With DFT (PBEsol), we obtain for Hg3BeS2Se2 (space group Cmm2, no. 35) a unit cell volume of 379.0 Å³ and a number of formula units Z of 2.
Calculations on Sr2FeO3F (space group P4/nmm) with r2SCAN meta-GGA yield a volume of the unit cell of 195.2 Å³ and a number of formula units Z of 2.
Calculations on the Cu-Sn compound Cu5Sn (space group R32, no. 155) with PET-MAD-S 1.6 (machine-learned potential) yield a unit cell volume (hexagonal axes, 18 atoms) of 237.6 Å³.
With SevenNet-0 (machine-learned potential), we obtain for the La-Ni-Cu compound La3Ni7Cu2 (space group C2/m, no. 12) a conventional cell volume of 374.7 Å³ and a number of formula units Z of 2.
With PET-OMat-S (machine-learned potential), we obtain for BaFe2Se3 (barium iron selenide) (space group Cmcm, no. 63) a volume of the unit cell of 576.9 Å³ and a number of atoms in the cell of 24.
Calculations on the Ti-Ag-Al compound Ti2AgAl3 (space group Cmmm, no. 65) with DFT-LDA yield a unit cell volume (Z = 2) of 184.0 Å³.
Calculations on Ca2Bi2O2Se3 (space group C2/m) with rev-vdW-DF2 yield a cell volume V of 411.3 Å³ and a number of formula units Z of 2.
Calculations on Na2CaB2O5 (space group C2, no. 5) with r2SCAN meta-GGA yield a cell volume V (Z = 2) of 251.0 Å³.
Calculations on CuC2NH2Br (space group P-1) with HSE06+D3 yield a unit cell volume of 194.8 Å³, a number of atoms in the cell of 14 and a volume per atom of 13.91 Å³.
Calculations on Hf10Ga6C (hafnium gallium carbide) (space group P-31m, no. 162) with r2SCAN meta-GGA yield a cell volume (Z = 1) of 312.6 Å³.
Calculations on Sn4S5Se2Te (space group P3m1, no. 156) with rev-vdW-DF2 yield a unit cell volume of 298.2 Å³ and a number of formula units Z of 1.
With HSE06 hybrid DFT, we obtain for Tl2ZnSiTe4 (space group I-42m, no. 121) a unit cell volume of 502.2 Å³ and a number of atoms in the cell of 16.
With r2SCAN+rVV10, we obtain for CsGaF3 (cesium gallium fluoride) (space group Fm-3m, no. 225) a unit cell volume of 699.2 Å³ and a number of atoms in the cell of 40.
Calculations on rhombohedral Bi2Se3 with PET-MAD (a learned potential that was trained on r2SCAN), at its own relaxed structure and not DFT's yield a unit cell volume (hexagonal axes, Z = 3) of 446.4 Å³ and a volume per atom of 29.76 Å³.
With r2SCAN meta-GGA, we obtain for CdMgSSe (space group R3m, no. 160) a volume of the conventional unit cell (hexagonal axes, 24 atoms) of 617.4 Å³.
Calculations on KFe2P2 (space group I4/mmm) with DFT (PBEsol) yield a unit-cell volume of 174.0 Å³ and a number of atoms in the cell of 10.
Calculations on Ba2RuN2 (barium ruthenium nitride) (space group I4/mmm, no. 139) with r2SCAN meta-GGA yield a unit-cell volume (Z = 2) of 226.8 Å³.
With MS0, we obtain for the Ti-Ni compound TiNi (space group P4/nmm, no. 129) a unit cell volume (Z = 2) of 53.73 Å³.
Calculations on Al2TeS (space group P4/mmm, no. 123) with SCAN yield a unit cell volume of 85.29 Å³ and a number of formula units Z of 1.
With BEEF-vdW, we obtain for Li3Cu2O4 (lithium copper oxide) (space group C2/m, no. 12) a unit cell volume of 189.5 Å³ and a number of atoms in the cell of 18.
With PET-MAD-S 1.6 (machine-learned potential), we obtain for epsilon-FeSi (space group P213) a unit-cell volume of 85.70 Å³ and a number of atoms in the cell of 8.
With r2SCAN meta-GGA, we obtain for Fr3NaLi2(BO3)2 (space group P-1, no. 2) a unit cell volume of 495.0 Å³ and a number of formula units Z of 2.
With r2SCAN+D3(BJ), we obtain for CdZn4Se2Te3 (space group R3m, no. 160) a unit cell volume (hexagonal axes) of 808.5 Å³, a number of formula units Z of 3 and a volume per atom of 26.95 Å³.
With DFT (PBEsol), we obtain for RbK4BH4 (space group I-4m2, no. 119) a unit cell volume (20 atoms) of 741.6 Å³.